{"compound": "Sc5Tc2O12", "space_group": "C2/m, no. 12", "method": "r²SCAN", "J_s [T]": 0.055}
{"compound": "Nb6VAu", "space_group": "Cmmm, no. 65", "method": "r²SCAN", "J_s [T]": 0.056, "spin polarization P at the Fermi energy [%]": 9}
{"compound": "Tl2HgPu3O12", "space_group": "P-1, no. 2", "method": "r²SCAN+U", "J_s [T]": 0.072}
{"compound": "CuCr4O12", "space_group": "C2, no. 5", "method": "r²SCAN+U", "J_s [T]": 0.050, "spin polarization P at the Fermi energy [%]": 100}
{"compound": "Fe2In2O7", "space_group": "Fd-3m", "method": "r²SCAN+U", "J_s [T]": 0.78, "spin polarization P at the Fermi energy [%]": 100}
{"compound": "Rb3K3MnBr8", "space_group": "R-3m, no. 166", "method": "r²SCAN+U+rVV10", "J_s [T]": 0.10}
{"compound": "RhIrTaO6", "space_group": "P42nm, no. 102", "method": "r²SCAN", "J_s [T]": 0.12}
{"compound": "Ni3RuRh3", "space_group": "P63/m, no. 176", "method": "r²SCAN", "J_s [T]": 0.42, "spin polarization P at the Fermi energy [%]": -8}